First-principles data

With r2SCAN, we obtain for Nb4Mo2Al3C3 in C2/c a nearest neighbours (Mo–C) of 2.13 Å, a nearest neighbours (Nb–C) of 2.17 Å and a nearest neighbours (Mo–Al) of 2.78 Å.
Calculations on Fe6Al5Ge in P2/m with r2SCAN yield a nearest neighbours (Fe–Al) of 2.57 Å and a nearest neighbours (Fe–Ge) of 2.58 Å.
Calculations on RbCu2I3 in Pnma with r2SCAN+rVV10 yield a nearest neighbours (Cu–Cu) of 2.58 Å, a nearest neighbours (Cu–I) of 2.60 Å and a nearest neighbours (Rb–I) of 3.61 Å.
Calculations on AcThTe6 in Amm2 with r2SCAN+rVV10 yield a nearest neighbours (Te–Te) of 3.17 Å, a nearest neighbours (Th–Te) of 3.26 Å and a nearest neighbours (Ac–Te) of 3.37 Å.
Calculations on Cu(OH)F in P21/c with r2SCAN+rVV10 yield a nearest neighbours (O–H) of 0.99 Å, a nearest neighbours (H–F) of 1.57 Å and a nearest neighbours (Cu–F) of 1.93 Å.
Calculations on AcFeO3 in Pm-3m with r2SCAN+U yield a nearest neighbours (Fe–O) of 1.99 Å and a nearest neighbours (Ac–O) of 2.81 Å.
With r2SCAN, we obtain for Ca3Au4Zn7 in C2/m a nearest neighbours (Au–Zn) of 2.60 Å, a nearest neighbours (Zn–Zn) of 2.60 Å and a nearest neighbours (Ca–Au) of 3.03 Å.
With r2SCAN+U+rVV10, we obtain for CoNpI6 in C2/m a nearest neighbours (Co–I) of 2.83 Å and a nearest neighbours (Np–I) of 2.97 Å.
Calculations on Ca4GeSe5 in I4 with r2SCAN+rVV10 yield a nearest neighbours (Ge–Se) of 2.55 Å and a nearest neighbours (Ca–Se) of 2.93 Å.
Calculations on Li7NbO6 in R3 with r2SCAN yield a nearest neighbours (Li–O) of 1.86 Å and a nearest neighbours (Nb–O) of 1.98 Å.
With r2SCAN, we obtain for CsTlSc2S4 in P-6m2 a nearest neighbours (Sc–S) of 2.62 Å, a nearest neighbours (Tl–S) of 3.20 Å and a nearest neighbours (Cs–S) of 3.42 Å.
With r2SCAN+rVV10, we obtain for C8H7BrN4 in Pca21 a nearest neighbours (C–H) of 1.08 Å, a nearest neighbours (N–N) of 1.31 Å, a nearest neighbours (C–N) of 1.34 Å, a nearest neighbours (C–C) of 1.39 Å and a nearest neighbours (C–Br) of 1.90 Å.
With r2SCAN+rVV10, we obtain for C6H4Cl3CsN2O3 in P21/m a nearest neighbours (O–H) of 0.98 Å, a nearest neighbours (N–H) of 1.01 Å, a nearest neighbours (C–O) of 1.26 Å, a nearest neighbours (C–N) of 1.32 Å, a nearest neighbours (C–C) of 1.38 Å and a nearest neighbours (C–Cl) of 1.72 Å.
With r2SCAN, we obtain for Sr7H12Br2 in P-6 a nearest neighbours (Sr–H) of 2.40 Å and a nearest neighbours (Sr–Br) of 3.19 Å.
Calculations on Ba2RhPaO6 in Fm-3m with r2SCAN yield a nearest neighbours (Rh–O) of 2.05 Å, a nearest neighbours (Pa–O) of 2.16 Å and a nearest neighbours (Ba–O) of 2.97 Å.
Calculations on Y4FeBi in C2/c with r2SCAN yield a nearest neighbours (Y–Fe) of 2.88 Å and a nearest neighbours (Y–Bi) of 3.25 Å.